Calculated properties

1. LiPt4Ga3 [P4/mmm]: DFT (PBE) conventional cell volume 117.4 Å³, number of formula units Z 1, volume per atom 14.67 Å³
2. rhombohedral intermetallic NiAuSn6 [R-3]: r2SCAN meta-GGA conventional cell volume (hexagonal axes) 576.0 Å³, number of atoms in the cell 24, volume per atom 24.00 Å³
3. 312 MAX phase Ti3GeC2: r2SCAN meta-GGA conventional cell volume 147.2 Å³, number of formula units Z 2
4. triclinic Zn16Si16N31H [P1]: r2SCANh conventional cell volume 657.3 Å³, number of formula units Z 1
5. Ni3TeO6 [Cc]: r2SCAN+U conventional cell volume 442.0 Å³, number of atoms in the cell 40, volume per atom 11.05 Å³
6. orthorhombic intermetallic Y3Au2 [Cmmm]: r2SCAN meta-GGA conventional cell volume 266.9 Å³, number of atoms in the cell 10
7. chalcopyrite ZnSnP2 [I-42d]: MACE-MPA-0 (machine-learned potential) conventional cell volume (16 atoms) 373.6 Å³, volume per atom 23.35 Å³
8. orthorhombic PbSnSeTe [Amm2]: r2SCAN+rVV10 conventional cell volume 239.1 Å³, number of atoms in the cell 8
9. orthorhombic intermetallic MnPdPtNi [Pmmm]: AM05 conventional cell volume (Z = 1) 52.63 Å³
10. tetragonal intermetallic ScAg3GaBi3 [P4/nmm]: r2SCAN+rVV10 conventional cell volume 730.9 Å³, number of formula units Z 4
11. orthorhombic Ta2NbSi6 (tantalum niobium silicide) [C222]: DFT (PBE) conventional cell volume 264.2 Å³, number of atoms in the cell 18
12. trigonal Ba3PbTa2O9 (barium lead tantalum oxide) [P-3m1]: MN15 conventional cell volume 233.5 Å³, number of formula units Z 1
13. trigonal UBi2O6 (uranium bismuth oxide) [P-3m1]: MACE-MPA-0 (machine-learned potential) conventional cell volume (9 atoms) 128.6 Å³, volume per atom 14.29 Å³
14. rhombohedral AgCuF6 (silver copper fluoride) [R-3]: DFT (PBEsol) conventional cell volume (hexagonal axes, Z = 3) 322.1 Å³
15. rhombohedral KNaLiAu3P2 [R3m]: DFT (PBEsol) conventional cell volume (hexagonal axes, Z = 3) 521.8 Å³
16. cubic Ir3Ge7 (iridium germanide) [Im-3m]: r2SCAN meta-GGA conventional cell volume (40 atoms) 659.6 Å³